formula & symmetry & functional & Sommerfeld coefficient γ [mJ/(mol K²)] \\
\hline
Fe$_9$SSe$_7$ & F-43m & PBEsol+DMFT & 531.9 \\